Computed values

MgCo2P [Pnma] was studied in r2SCAN, where its largest on-site spin moment (sphere-integrated) equals 1.13 Bohr magnetons and its ΔE (lowest non-altermagnetic order minus lowest altermagnetic order) equals -2.3 meV per magnetic atom. FeTlO3 [Pnma] was studied in r2SCAN+U, where its largest on-site spin moment (sphere-integrated) equals 3.96 Bohr magnetons, its mean spin splitting ⟨ΔE_s⟩ of the filled bands (topmost 1 eV) equals 0.022 eV, its mean spin-splitting energy over the first 1 eV of the unoccupied bands equals 0.013 eV and its ΔE (lowest non-altermagnetic order minus lowest altermagnetic order) equals 23 meV per magnetic atom.